First-principles data

Task: estimate the r²SCAN+U result for Na₆CrCl₈ [#139].
Answer: effective density of valence states at 300 K 2.4e+20 per cm³, distance to the next valence band of its spin 1.11 eV and distance to the valence top of the other spin 2.56 eV

Q: What does r²SCAN with HSE06 band edges give for Mg on Na's site in NaPbB5O9 [P21/c] (in the growth that favours it most) (remark: further charges may be stable)?
A: The formation energy with Fermi level at valence band top (charge +1) is -2.05 eV, the formation energy with Fermi level at valence band top (charge 0) is 2.15 eV and the formation energy with Fermi level at valence band top (charge -1) is 8.14 eV.

Task: estimate the r2SCAN result for BaCu₂BSe₄ [#121].
Answer: quadrupole coupling size (Cu) 3.64 MHz, highest NQR line (Cu) 1.82 MHz, field gradient Vzz (B) 0.12 ×10²¹ V/m², field gradient's asymmetry (B) 0.00, quadrupole coupling size (B) 0.122 MHz and highest NQR line (B) 0.061 MHz

Task: estimate the r2SCAN result for TaVGe [#189].
Answer: states at the Fermi level per eV per atom of its element (Ta 5d) 0.22, states at the Fermi level per eV per atom of its element (V 3d) 0.29, states at the Fermi level per eV per atom of its element (Ge 4s) 0.005 and states at the Fermi level per eV per atom of its element (Ge 4p) 0.061

Task: estimate the r²SCAN+rVV10 with HSE06 band edges result for Ni on As's site in α-As2Te3 [C2/m] (site 4i at 0.29 0 0.86).
Answer: transition level above valence band (+1/0) 0.29 eV, transition level below conduction band (+1/0) 0.47 eV, transition level above valence band (0/-1) 0.42 eV and transition level below conduction band (0/-1) 0.34 eV

Q: What does r²SCAN+U give for Mn₅O₈ [#12]?
A: The Curie Weiss temperature is 90 K.

Task: estimate the LDA result for CdPt₅Pd₂ [#139] (+1.8% shear strain between [001] and [100]).
Answer: density of states within about 0.2 eV of the Fermi level 1.218 states/eV per atom

Task: estimate the r²SCAN+rVV10 result for BaCaZnAs₂ [#36].
Answer: vibrational free energy (50 K) 25 meV/atom, vibrational free energy (100 K) 20 meV/atom, vibrational free energy (200 K) -3 meV/atom, vibrational free energy (298 K) -37 meV/atom, vibrational free energy (600 K) -186 meV/atom and vibrational free energy (1000 K) -443 meV/atom